Computed values

| Compound | Space group | Functional | Slope of ln(magnetic moment) vs. ln(volume) | Bulk modulus (K) [GPa] |
|---|---|---|---|---|
| AlV₁₁ | #71 | r2SCAN | 5.67 | 142 |